{"compound": "ScPdSn", "space_group": "P-62c", "system": "neutral Sc-on-Pd antisite (10-fold site), 36-atom cell", "method": "HSE03", "D(E) averaged from about 0.4 eV below to about 0.4 eV above EF [states/eV per atom]": 0.367}
{"compound": "LiMgPO4", "space_group": "Pnma", "system": "at 300 K", "method": "r²SCAN", "median phonon mean free path for heat conduction [nm]": 20, "median phonon group velocity (heat-carrying modes) [km s⁻¹]": 4.3, "median lifetime of heat-carrying phonons [ps]": 4.2}